Computed values

| formula | space group | method | remark | result |
|---|---|---|---|---|
| Zr4GeO10 | Immm | r2SCAN+D3(BJ)-ATM | - | unit cell volume 316.9 Å³; number of formula units Z 2 |
| GeSn3O8 | P2/m | PBEsol+U | - | cell volume V 138.7 Å³; number of formula units Z 1; volume per atom 11.56 Å³ |
| ErAu<sub>2</sub> | I4/mmm | optB88-vdW | - | cell volume (Z = 2) 123.6 Å³ |
| Bi<sub>2</sub>Pt | Fm-3m | PET-OMAD-S (machine-learned potential) | - | conventional cell volume (Z = 4) 312.5 Å³; volume per atom 26.04 Å³ |
| Sc4ZrAg5 | P4/mmm | PET-OMAD-S (machine-learned potential) | - | unit-cell volume (Z = 1) 193.2 Å³; volume per atom 19.32 Å³ |
| GeCSi<sub>2</sub>O<sub>8</sub> | C2 | PW91 | - | volume of the conventional unit cell (Z = 2) 282.2 Å³; volume per atom 11.76 Å³ |
| YGaN<sub>2</sub> | P-4m2 | PBEsol | - | unit-cell volume 57.79 Å³; number of atoms in the cell 4 |
| SrGeP2O8 | C2/m | MACE-MPA-0 (machine-learned potential) | - | unit-cell volume 308.0 Å³; number of formula units Z 2 |
| InAlSb<sub>2</sub> | R3m | PBE+D3 | - | unit-cell volume (hexagonal axes) 392.7 Å³; number of formula units Z 3 |
| ZnAuScO<sub>4</sub> | R3m | PBEsol | - | unit cell volume (hexagonal axes, 21 atoms) 263.8 Å³; volume per atom 12.56 Å³ |
| Co<sub>2</sub>AuCu | P4/mmm | EAM (force field) | doubtful: it relaxed to a cell whose proportions differ from the given one's by over 8% | unit cell volume (Z = 1) 50.87 Å³ |
| CuAlS2 | P63/mmc | r²SCAN | - | unit cell volume 147.6 Å³; number of formula units Z 2 |
| CdHg2TeSSe | P21, no. 4 | Stillinger-Weber (force field) | - | unit-cell volume 344.0 Å³; number of formula units Z 2; volume per atom 28.67 Å³ |
| RbScVCl<sub>6</sub> | P-31c | r2SCAN+U+rVV10 | - | conventional cell volume 521.1 Å³; number of atoms in the cell 18 |
| CrMoNi<sub>8</sub> | P4/m | PET-OMat-S (machine-learned potential) | - | unit-cell volume (10 atoms) 112.1 Å³ |
| Rh<sub>6</sub>ZnAgGa<sub>4</sub> | I4/mmm | r²SCAN | - | unit cell volume (24 atoms) 332.2 Å³ |
| VMo | Cmmm | LDA | - | volume of the conventional unit cell (Z = 2) 55.08 Å³; volume per atom 13.77 Å³ |
| NaNiCoF<sub>6</sub> | Cm | r2SCAN+U | - | unit-cell volume 221.0 Å³; number of atoms in the cell 18; volume per atom 12.28 Å³ |
| ZnInAl<sub>10</sub> | C2/m | LDA | - | unit cell volume (Z = 2) 396.6 Å³ |
| Li<sub>2</sub>ZnCl<sub>4</sub> | Pmn2<sub>1</sub> | r2SCAN+rVV10 | - | volume of the conventional unit cell 311.9 Å³; number of atoms in the cell 14 |
| Pb<sub>2</sub>NiF<sub>6</sub> | I4/mmm | r2SCAN+U | - | unit cell volume 244.1 Å³; number of formula units Z 2 |
| BeCd3Se4 | P-43m | PET-OMAD-S+D3(BJ) (machine-learned potential) | - | unit cell volume (8 atoms) 192.4 Å³ |
| Hf<sub>3</sub>N<sub>4</sub> | Pnma | r²SCAN | - | volume of the conventional unit cell 322.3 Å³; number of formula units Z 4; volume per atom 11.51 Å³ |
| Tl2SiSe3 | P-1 | r2SCAN+rVV10 | - | conventional cell volume (Z = 2) 342.5 Å³ |